First-principles data

## TlTiO(AsO4) [Pna21], temperature: 300
r2SCAN results
share of the heat-carrying phonons' scattering that is by four-phonon collisions at 300 K by the Boltzmann equation in r2SCAN: 12.8 %
free path beyond which half of the heat is carried at 300 K by the Boltzmann equation in r2SCAN: 1.2 nm

## Ag3PdBr7 [Cm]
r²SCAN+rVV10 results
electron mass (at 18° from the normal to the bc plane): 0.54 m_e
electron mass (at 18° from c): 0.88 m_e
electron mass (along b): 0.92 m_e

## BaAsSe2 [C2]
r²SCAN+rVV10 results
bulk modulus: 32 GPa

## IrSBr [Pmmn]
r²SCAN+rVV10 shifted to the HSE06 gap results
refractive index at 589 nm (along a): 3.18
refractive index at 589 nm (along b): 5.81
refractive index at 589 nm (along c): 2.76

## B2 uranium monobismuthide
r²SCAN+rVV10 results
mean Bader basin volume (U): 24.9 Å³
mean Bader basin volume (Bi): 31.1 Å³

## copper germanide [P63/mmc], point defect Ni_Cu, substituted fraction x = 1/18
AM05 results
density of states within about 0.4 eV of the Fermi level: 0.311 states/eV per atom

## Y2Ni2Pt [Immm]
r2SCAN results
shear modulus: 25.7 GPa
Young's modulus: 72.0 GPa
Poisson ratio: 0.40
density: 8.98 g/cm³
hydrostatic bulk modulus: 120 GPa
universal anisotropy index: 1.9

## Y6NiAs2 [P-62m]
r2SCAN results
mean Bader charge (Y): 1.20 e
mean Bader charge (Ni): -2.86 e
mean Bader charge (As): -2.16 e